{"compound": "LuAlBr6", "space_group": "C2", "method": "HSE06+D3", "average distance from Br to its 2 nearest neighbors [angstrom]": 2.630}